Crystal	Space group	Case	Functional	Four-phonon (4ph) share of scattering among the phonons responsible for heat transport at 300 K from the Peierls–Boltzmann equation in r2SCAN [%]	Phonon mean free path at which the normalized cumulative κ_L reaches 0.5 (BTE with r2SCAN, T = 300 K) [nm]
CdPo	F-43m	temperature: 300	r2SCAN+rVV10	65.7	95.9
W5N6	P63/mcm	temperature: 300, grain: 20	DFT (r2SCAN)	3.5	23.2